DFT results

CaMg₂In₂ in I4/mmm; r2SCAN meta-GGA; In–In nearest-neighbor distance 2.78 Å; distance between the nearest magnesium and indium atoms 2.92 Å; distance between the nearest calcium and indium atoms 3.49 Å